Calculated properties

## monoclinic C14H16N2O4 (Pc, No. 7)
r2SCAN+rVV10 results
average electron effective mass: 5.70 mₑ

## chalcopyrite-type ZnGeP2
r2SCAN results
average electron effective mass: 0.41 mₑ

## C26H22N2O10S2 (P-1)
r2SCAN+rVV10 results
average electron effective mass: 28.00 mₑ

## monoclinic MgCdHgTe3 (Cm, No. 8)
PBEsol results
average electron effective mass: 0.07 mₑ